[PBEsol] NiSn [P2_1/m], keeping the CuSn lattice: computed E_gap = 0.00 eV
[HSE06] C4H16Cd2O15S [C2/c]: computed E_gap = 6.45 eV
[HSE06] berlinite aluminum phosphate [P3_121]: computed E_gap = 7.63 eV [expt.: AlPO4 (phase not stated): optical gap 8.1 eV]
[HSE06] SrAgScTe3 [Pnma]: computed E_gap = 1.14 eV
[r²SCAN] CsSbSe2 [R3m]: computed E_gap = 0.76 eV
[HSE06] C7H5ON [P-1]: computed E_gap = 4.06 eV
[HSE06] C6H4AgNO2 [P21/c]: computed E_gap = 3.66 eV
[r²SCAN] Pd5Pt2Cu5 [C2/m]: computed E_gap = 0.00 eV
[HSE06] CaGa4 [I4/mmm], (100) face, 13.0 Å thick film: computed E_gap = 0.00 eV
[HSE06] Y6PdTe5 [C2/m]: computed E_gap = 0.00 eV
[r²SCAN] Ti3VRh12 [P4/mmm]: computed E_gap = 0.00 eV
[HSE06] Tl2Ag2ThTe4 [C2/m]: computed E_gap = 1.39 eV